Computed values

Formula  Symmetry  System  Functional  Remark  Result  experiment
Ag3Zn2Ga2  C2/m  -  r2SCAN meta-GGA  -  unscreened plasma energy of free electrons 7.89 eV; least unscreened plasma energy over polarisations 7.06 eV; lowest plasmon 10.90 eV; plasmonic quality −ε1/ε2 at 633 nm 1.1; sunlight absorbed by an opaque piece 20 %; daylight through a 10 nm film 18 %  -
C2ONSF  Pca21  -  r²SCAN+D4  -  density 1.82 g/cm³; energy above competing phases 267 meV/atom  -
LiCrGeTe₃  P2₁/m, monoclinic  -  r²SCAN+rVV10  -  hole mass (at 2° from a) 0.40 m_e; hole mass (along b) 1.0 m_e; hole mass (at 2° from the normal to the ab plane) 2.0 m_e  -
Fe₄CoSi  P4/mmm, tetragonal  (103)-oriented surface  r2SCAN meta-GGA  -  work function 4.8 eV  -
monoclinic HfO2  P21/c  Sr on Hf's site next to Zr on Hf's site  HSE06 hybrid DFT  the host may rearrange around Sr_Hf–Zr_Hf(+2); the host may rearrange around Sr_Hf–Zr_Hf(+1)  transition level above valence band (+2/+1) 0.28 eV; transition level below conduction band (+2/+1) 5.41 eV  -
WS₁.₂₅₆O₀.₇₄₄  R3m, rhombohedral  random solid solution  r²SCAN+rVV10  -  mixing energy 53.3 meV/atom; interaction parameter 0.343 eV per shared site; density 7.91 g/cm³; volume above Vegard's law 7.8 %  -
Cu₃BrCl₃  P6₃/m, hexagonal  -  r²SCAN+U+rVV10  -  quadrupole coupling size (Br) 158 MHz; highest NQR line (Br) 78.8 MHz; field gradient Vzz (Cl) -13.1 ×10²¹ V/m²; field gradient's asymmetry (Cl) 0.14; quadrupole coupling size (Cl) 25.9 MHz; highest NQR line (Cl) 13.0 MHz  -
RhAuGe₂  R3̄m, rhombohedral  -  r2SCAN meta-GGA  -  unscreened plasma energy of free electrons 3.10 eV; least unscreened plasma energy over polarisations 2.90 eV; sunlight absorbed by an opaque piece 49 %; daylight through a 10 nm film 25 %; width of hyperbolic range 0.00 eV  -
HgZn₃Se₂Te₂  P3m1, trigonal  uniaxial strain ∥ [112̄0]: -1.5%  r2SCAN meta-GGA  -  lowest optical phonon at the zone centre (negative if imaginary) 20.27 cm⁻¹  -
Rb₂NiCo₂S₄  Fmmm, orthorhombic  -  r²SCAN shifted to the HSE06 gap  -  refractive index at 589 nm (along a) 2.86; refractive index at 589 nm (along b) 2.74; refractive index at 589 nm (along c) 2.38  -
KRu₂(P₂O₇)₂  P1̄, triclinic  -  r2SCAN meta-GGA  -  log moment slope with log volume 0.06; hydrostatic bulk modulus 69.9 GPa  -
VO(OH)  Pnma  -  r²SCAN+U  -  formation energy -2.0 eV per atom  -
MoVSe₄  P6̄m2, hexagonal  keeping the MoVS₄ lattice  SCAN  -  density of states within about 0.2 eV of the Fermi level 0.108 states/eV per atom; spin polarisation near the Fermi level -41.84 %; largest spin moment on one atom 1.019 μB  -
Bi₂O₃  P4₂/nmc, tetragonal  -  r2SCAN meta-GGA  -  formation energy -1.3 eV per atom  Bi2O3 (P21/c): formation enthalpy = -571 kJ/mol (298 K)
spinel Yb₂CdS₄  -  r²SCAN-relaxed geometry  HSE06 hybrid DFT  -  theoretical least direct gap 2.13 eV  optical gap = 2.5 eV (spinel, approximate, optical absorption)
GaAlNSb  Cc  (010) surface, 11.2 Å film  LDA (VWN)  -  theoretical smallest direct gap 0.549 eV  -
Ag2PtF8  C2/m  -  r2SCAN meta-GGA  -  sizes of spin moments (with spin-orbit coupling, Ag) 0.49 μB  -
Sc₂CuN  Cmcm, orthorhombic  -  r2SCAN meta-GGA  -  quadrupole coupling size (N) 0.254 MHz; highest NQR line (N) 0.223 MHz  -
Mg₃Ti₃In₂  Pm, monoclinic  -  r2SCAN meta-GGA  -  net magnetic moment 0.0 μB per atom  -
Zn₂Ti₂SnO₇  Cmcm, orthorhombic  -  r2SCAN meta-GGA  -  shear modulus 32.1 GPa; Young's modulus 83.0 GPa; Poisson ratio 0.29; density 4.65 g/cm³; hydrostatic bulk modulus 56.7 GPa; universal anisotropy index 1.5  -
CuCr2O4  I41/amd  -  Boltzmann equation in r²SCAN+U  -  mean width of the phonons, as a share of their frequency, in r2SCAN+U at 300 K 2.6 %  -
a-Ca₀.₆Al₀.₄O₁.₂/4H-SiC  -  -  r²SCAN with hybrid band edges  a learned potential made the glass  hole barrier 2.696 eV  -
La3Au9In2  Immm  -  r2SCAN meta-GGA  -  interband ε2 (3 eV) 8.9; interband ε2 (5 eV) 6.9  -
Zr₄Zn₂In₅  P2/m, monoclinic  -  r2SCAN meta-GGA  -  states at the Fermi level 0.28 per eV per atom  -
P-Ti₃AlC  -  uniaxial strain ∥ [110]: +1.5%  r2SCAN meta-GGA  -  lowest optical phonon at the zone centre (negative if imaginary) 216.3 cm⁻¹  -
Mg6TiO8  Fm-3m  Al on Mg's site  r²SCAN with HSE06 band edges  -  zero phonon line (hole capture at charge 0) 4.66 eV; relaxation energy (hole capture at charge 0) 0.60 eV; mean phonon energy (hole capture at charge 0) 79 meV; lower bound on the Huang Rhys factor (hole capture at charge 0) 7.7; classical barrier to nonradiative capture (hole capture at charge 0) 6.82 eV; emission peak if radiative (hole capture at charge 0) 4.06 eV  -
bcc K (100) covered by tetragonal TaP (001)  -  -  r²SCAN+rVV10  -  shortest distance across 3.52 Å; contact potential 2.21 eV  -
K3MnO3  P21/c  -  r²SCAN+U  -  electron density of states mass 1.6 m_e; effective density of conduction states at 300 K 5.3e+19 per cm³; distance to the next conduction band of its spin 0.02 eV; hole mass 23 m_e; hole density of states mass 14 m_e; effective density of valence states at 300 K 1.4e+21 per cm³  -
C₁₁H₁₁N₃O  P2₁, monoclinic  -  r²SCAN+rVV10  -  nearest neighbours (H–N) 1.01 Å; nearest neighbours (C–H) 1.08 Å; nearest neighbours (C–O) 1.26 Å; nearest neighbours (C–N) 1.32 Å; nearest neighbours (C–C) 1.37 Å  -
WC-type CrC  -  -  r2SCAN meta-GGA  -  states at the Fermi level per eV per atom of its element (Cr 3d) 0.48; states at the Fermi level per eV per atom of its element (C 2p) 0.10  -
Zr(BH₄)₄  P4̄3m, cubic  -  r²SCAN+rVV10 shifted to the HSE06 gap  -  onset of direct absorption at 10 per μm 6.68 eV; direct absorption at 589 nm 0.00 per μm; efficiency of an ideal solar cell 0.5 μm thick by direct absorption 0.0 %  -
SrY₃In₄  P4/mmm, tetragonal  -  r2SCAN meta-GGA  -  interband ε2 (0.5 eV) 12; interband ε2 (0.75 eV) 19; interband ε2 (1 eV) 28; interband ε2 (1.25 eV) 30; interband ε2 (1.5 eV) 30; interband ε2 (2 eV) 27  -